| Crystal | Symmetry | Method | Result | experiment |
|---|---|---|---|---|
| Mg4Zn3NiO8 | P3m1 | rigid-ion Morse (force field) | G$_{VRH}$ 33.25 GPa; aggregate Young's modulus Y (VRH) 92.07 GPa; elastic tensor component C$_{11}$ 189.6 GPa; elastic tensor component C$_{12}$ 127.0 GPa; elastic tensor component C$_{13}$ 111.5 GPa; elastic tensor component C$_{33}$ 141.5 GPa | - |
| LiI | P6$_{3}$/mmc, No. 194 | r2SCAN+D3(BJ) | G$_{VRH}$ 13.84 GPa; aggregate Young's modulus Y (VRH) 34.64 GPa; Poisson's ratio (Voigt–Reuss–Hill average) 0.252; longitudinal acoustic velocity (polycrystalline average) 3.148 km/s; polycrystalline transverse sound velocity 1.813 km/s | LiI (NaCl structure, Fm-3m): shear modulus = 10.89 GPa (polycrystal, 298 K, Voigt-Reuss-Hill average of single-crystal constants, from single-crystal elastic constants), Young's modulus = 27.45 GPa (polycrystal, 298 K, Voigt-Reuss-Hill average of single-crystal constants, from single-crystal elastic constants), Poisson's ratio = 0.262 (polycrystal, 298 K, Voigt-Reuss-Hill average of single-crystal constants, from single-crystal elastic constants), longitudinal speed of sound = 2.844 km/s (polycrystal, derived from elastic constants and density, VRH average), transverse speed of sound = 1.609 km/s (polycrystal, derived from elastic constants and density, VRH average) |
| Ti$_{4}$GaC$_{2}$S | P-6m2, No. 187 | MACE-MPA-0 (machine-learned potential) | G$_{VRH}$ 110.2 GPa; aggregate Young's modulus Y (VRH) 268.4 GPa; elastic tensor component C$_{11}$ 309.8 GPa; elastic tensor component C$_{12}$ 85.90 GPa; elastic tensor component C$_{13}$ 89.47 GPa; elastic tensor component C$_{33}$ 278.7 GPa | - |
| antiperovskite Sr$_{3}$SnO | - | PBEsol | G$_{VRH}$ 39.28 GPa; aggregate Young's modulus Y (VRH) 92.98 GPa; elastic tensor component C$_{11}$ 97.44 GPa; elastic tensor component C$_{12}$ 24.77 GPa; elastic tensor component C$_{44}$ 41.37 GPa; Poisson's ratio (Voigt–Reuss–Hill average) 0.184 | - |
| Ba$_{4}$ZnBi$_{5}$ | C2/m, No. 12 | PET-MAD-S 1.6 (machine-learned potential) | G$_{VRH}$ 15.35 GPa; aggregate Young's modulus Y (VRH) 39.57 GPa; Poisson's ratio (Voigt–Reuss–Hill average) 0.289; longitudinal acoustic velocity (polycrystalline average) 2.668 km/s; polycrystalline transverse sound velocity 1.454 km/s; Debye characteristic temperature from elastic data 143.7 K | - |
| Ba$_{2}$In$_{2}$Bi$_{2}$P | C2/m, No. 12 | PET-OMAD-S (machine-learned potential) | G$_{VRH}$ 15.17 GPa; aggregate Young's modulus Y (VRH) 39.37 GPa; Poisson's ratio (Voigt–Reuss–Hill average) 0.297; longitudinal acoustic velocity (polycrystalline average) 2.734 km/s; polycrystalline transverse sound velocity 1.468 km/s; Debye characteristic temperature from elastic data 153.5 K | - |
| LiHfIrSn | F-43m, No. 216 | PET-OMat-S (machine-learned potential) | G$_{VRH}$ 73.46 GPa; aggregate Young's modulus Y (VRH) 188.4 GPa; elastic tensor component C$_{11}$ 207.2 GPa; elastic tensor component C$_{12}$ 112.8 GPa; elastic tensor component C$_{44}$ 98.85 GPa; Poisson's ratio (Voigt–Reuss–Hill average) 0.282 | - |
| Ga5P3Sb2 | R3m | PBEsol | G$_{VRH}$ 37.82 GPa; aggregate Young's modulus Y (VRH) 95.35 GPa; elastic tensor component C$_{11}$ 119.3 GPa; elastic tensor component C$_{12}$ 43.46 GPa; elastic tensor component C$_{13}$ 32.94 GPa; elastic tensor component C$_{33}$ 140.1 GPa | - |
| ZrNb$_{2}$Al$_{4}$ | I4/mmm, No. 139 | SevenNet-0 (machine-learned potential) | G$_{VRH}$ 23.77 GPa; aggregate Young's modulus Y (VRH) 67.04 GPa; elastic tensor component C$_{11}$ 186.5 GPa; elastic tensor component C$_{12}$ 112.4 GPa; elastic tensor component C$_{13}$ 95.02 GPa; elastic tensor component C$_{33}$ 151.1 GPa | - |
| CSi5 | P2/m | PBEsol | G$_{VRH}$ 63.95 GPa; aggregate Young's modulus Y (VRH) 159.5 GPa; Poisson's ratio (Voigt–Reuss–Hill average) 0.247; empirically estimated Vickers hardness 9.656 GPa; longitudinal acoustic velocity (polycrystalline average) 8.574 km/s; polycrystalline transverse sound velocity 4.971 km/s | - |
| CdGa4O7 | C2/c | SevenNet-l3i5 (machine-learned potential) | G$_{VRH}$ 35.99 GPa; aggregate Young's modulus Y (VRH) 97.23 GPa; Poisson's ratio (Voigt–Reuss–Hill average) 0.351 | - |
| MgYPdCu | F-43m, No. 216 | PET-OMAD-S (machine-learned potential) | G$_{VRH}$ 23.33 GPa; aggregate Young's modulus Y (VRH) 64.01 GPa; elastic tensor component C$_{11}$ 114.0 GPa; elastic tensor component C$_{12}$ 68.04 GPa; elastic tensor component C$_{44}$ 23.58 GPa; Poisson's ratio (Voigt–Reuss–Hill average) 0.372 | - |